Simulation summary

compound & space group & method & result \\
\hline
NiAgCu5 & R3m & PET-OMat-S (machine-learned potential) & unit cell volume (hexagonal axes) 263.9 Å³; number of formula units Z 3 \\
HfLa₂MgO₆ & R3̄, no. 148 & DFT-r2SCAN & unit cell volume (hexagonal axes) 392.1 Å³; number of atoms in the cell 30 \\
Al₆FrLi₂Sb₃Te₆ & P4̄m2, no. 115 & r2SCAN+D4 & unit cell volume 561.6 Å³; number of formula units Z 1 \\
CsPt₄Si₄ & I4/m, no. 87 & DFT-r2SCAN & unit cell volume (18 atoms) 345.4 Å³ \\
Al₃In₃Mg₂ & C222, no. 21 & HSE12 & unit cell volume (16 atoms) 335.3 Å³ \\
GeMgN₂ & R3m, no. 160 & PET-OMAD-S (machine-learned potential) & unit cell volume (hexagonal axes, Z = 3) 143.7 Å³ \\
rock salt SrTe & Fm3̄m, no. 225 & DFT-PBE & unit cell volume 304.3 Å³; number of atoms in the cell 8 \\
Al₂CoCu & Cmme, no. 67 & DFT-r2SCAN & unit cell volume (Z = 4) 194.2 Å³ \\
BeHg₂MgTe₄ & I4̄2m, no. 121 & DFT (LDA) & unit cell volume (Z = 2) 475.8 Å³ \\
F₃LiNa₂ & Immm, no. 71 & PET-MAD-S 1.6+D3(BJ) (machine-learned potential) & unit cell volume (12 atoms) 127.8 Å³; volume per atom 10.65 Å³ \\
Ag₃H₃Pd₄ & R3̄m, no. 166 & r2SCAN+rVV10 & unit cell volume (hexagonal axes) 350.4 Å³; number of formula units Z 3 \\
C₄Mo₂NbW & Imm2, no. 44 & MACE-MPA-0 (machine-learned potential) & unit cell volume (Z = 4) 340.3 Å³ \\
AlCuGe & F4̄3m, no. 216 & DFT-PBEsol & unit cell volume 189.2 Å³; number of atoms in the cell 12; volume per atom 15.77 Å³ \\
CsI₃Sc & P6₃/mmc, no. 194 & r2SCAN+rVV10 & unit cell volume (10 atoms) 393.3 Å³; volume per atom 39.33 Å³ \\
Ag2MgC2O6 & R-3 & DFT-r2SCAN & unit cell volume (hexagonal axes) 363.5 Å³; number of atoms in the cell 33 \\
Cu₃Ge₂SiTi₃ & P6̄2m, no. 189 & DFT (LDA) & unit cell volume 121.3 Å³; number of atoms in the cell 9 \\